Calculated properties

| Crystal | Symmetry | System | Method | Remark | Result |
|---|---|---|---|---|---|
| InScAu2Si2 | P-6m2, hexagonal | - | r2SCAN | - | lowest zone-center optical phonon frequency (negative if imaginary) 72.45 cm^-1 |
| Na2Se3 | Pnma, orthorhombic | V(Na), in the growth regime where the defect forms most readily | r²SCAN with HSE06 band edges | further charges may be stable | formation energy (EF = Eg/2) 0.36 eV |